Computed values

Within HSE06, a nickel atom occupying an aluminum site (Ni_Al) in non-crystalline Al40O60 (remark: this method missed its lab check; a learned potential made the glass; only 3 of 6 sites gave a value; often inside a band) is found to have a standard deviation over sites of the vertical charge transition level above the VBM, charge -1 to -2 of 0.14 eV.

AgCrP2O7 (P21/c) was studied in r2SCAN+U, where its number of 4d electrons per silver atom in filled states equals 9.9, its centre of gravity of the occupied Ag 4d states with respect to the top of the valence band equals -1.01 eV, its number of 3d electrons per chromium atom in filled states equals 4.0, its centre of gravity of the occupied Cr 3d states with respect to the top of the valence band equals -2.52 eV, its number of 3p electrons per phosphorus atom in filled states equals 1.1 and its centre of gravity of the occupied P 3p states with respect to the top of the valence band equals -6.33 eV.

Within r²SCAN, ZrTe3 on CdSe(000-1) is found to have an interfacial energy γ of 0.23 J/m².

HfCd (P4/nmm) was studied in r²SCAN, where its reflectivity for light of wavelength 450 nm equals 57 %, its reflectivity for light of wavelength 550 nm equals 52 %, its reflectivity for light of wavelength 633 nm equals 60 % and its reflectivity for light of wavelength 650 nm equals 60 %.

Within r²SCAN, HfTiRu (Imma) is found to have a Hf 5d partial density of states at the Fermi level per eV per Hf atom of 0.70, a Ti 3d partial density of states at the Fermi level per eV per Ti atom of 0.82 and a Ru 4d partial density of states at the Fermi level per eV per Ru atom of 0.80.

Cd2MnBr6 (P-31m) was studied in r2SCAN+U+rVV10, where its calculated electronic band gap of a single layer equals 3.68 eV and its calculated lowest single-layer direct bandgap equals 3.69 eV.

Rb4Pr3BiS8 (R-3m) was studied in r2SCAN+rVV10, where its cell volume per atom equals 29 A^3/atom.

Within r²SCAN, Sr2BiI (R-3m) (P2/m ordered phase, 50% dissimilar pairs) is found to have a cell volume per atom of 41 A^3/atom.

In the lab, RbI (Fm-3m) shows a band gap of 6.37 eV. Within GW (G0W0@r2SCAN), rock-salt RbI (Fm-3m) is found to have a calculated bandgap of 6.5 eV.

Mg2Pd3Zn3 (Pmmm) was studied in r²SCAN, where its product of resistivity and electron mean free path along the least favourable axis equals 10.7 ×10⁻¹⁶ Ω m².

Within r2SCAN+rVV10 shifted to the HSE06 gap, C14H14N8S4 (P21/c) is found to have a refractive index n (λ → ∞) of 1.92, an electronic dielectric constant of 3.67, a real refractive index (589 nm) of 2.00, a Δn (long-wavelength limit) of 0.141, an optical birefringence at 589 nm of 0.141 and an Abbe coefficient of 14.

Within r²SCAN, half-Heusler TiIrSb is found to have a modulus of elasticity in shear of 71.1 GPa, a Young's modulus (Y) of 188 GPa, a Poisson coefficient of 0.32, a density of 10.4 g/cc, an inverse volume compressibility of 172 GPa and a Ranganathan–Ostoja-Starzewski anisotropy index of 0.04.

Within r2SCAN+rVV10, Cs5Au2HCl (Cmcm) is found to have a calculated bandgap of 0.0 eV.

Within r2SCAN+U, RaMn2O(PO4)2 (C2) is found to have a formation enthalpy of -2.6 eV atom⁻¹.

Si(100) covered by Na2PtO2(001), coincidence cell 3 was studied in r2SCAN+rVV10 with HSE06 band edges, where its VBM of the film relative to the substrate equals -0.980 eV and its CBM of the film relative to the substrate equals 1.09 eV.

Within HSE06, a neutral P-on-V antisite in ZnPVO5 (C2/c) (32-atom cell, from the pure elements) (remark: doubtful: the cell's symmetry or starting geometry may have kept it from a lower structure) is found to have a defect formation enthalpy ΔHf of 6.9 eV.